Computed values

Compound; Symmetry; Theory; Undoped conductivity over relaxation time (best conducting, 900 K) [×10¹⁸ per Ω m s]; Undoped conductivity over relaxation time (second, 900 K) [×10¹⁸ per Ω m s]; Undoped conductivity over relaxation time (third, 900 K) [×10¹⁸ per Ω m s]
monoclinic Ag5LaBa2S6; C2/m, No. 12; r²SCAN+SOC; 0.00029; 0.00016; 2.9e-05